orthorhombic LiAlSeBr2 (C222) by derived from G0W0 with the Bethe-Salpeter equation (from r2SCAN) => calculated mismatch between the optical gap and 5.2 eV 0.11 eV